{"formula": "Ni4AlGe", "sg": "Pmc21", "xc": "DFT-PBE", "unit cell volume [Å³]": 139.9, "number of formula units Z": 2}